Computed values

r2SCAN meta-GGA predicts that Al5Mn2Sc in #139 has a total spin moment of 0.00 μB per formula unit. r2SCAN+rVV10 gives Zn2Ge2SbAs3 in #5 a magnetic moment per formula unit of 0.00 μB. rev-vdW-DF2 gives WTa3Te2S6 in #44 a magnetic moment of 0.00 μB/formula unit. r2SCAN meta-GGA predicts that AlMgSr2N3 in #1 has a total spin moment of 0.00 μB per formula unit. r2SCAN meta-GGA gives ZrBa2Si2O8 in #100 a magnetic moment of 0.00 μB/formula unit. r2SCAN meta-GGA predicts that Ir2Au3PtFe2 in #47 (remark: another spin order may be lower) has a net moment of 9.12 μB/formula unit. r2SCAN meta-GGA gives MoVTa2 in #123 a total spin moment per formula unit of 0.00 μB. PBEsol+SOC predicts that Sn8EuCa3 in #164 (remark: another spin order may be lower) has a total magnetic moment per formula unit of 6.93 μB. r2SCAN+rVV10 gives Hg2AsP3 in P21 a magnetic moment per formula unit of 0.00 μB. r2SCAN meta-GGA gives HgSrLi12 in #226 a magnetic moment of 0.00 μB per formula unit. HSE06 hybrid DFT gives BiTeOF7 in #9 a total magnetic moment per formula unit of 0.00 Bohr magnetons. r2SCAN meta-GGA gives Zr3NaC2O2 in #166 a total magnetic moment per formula unit of 0.00 Bohr magnetons.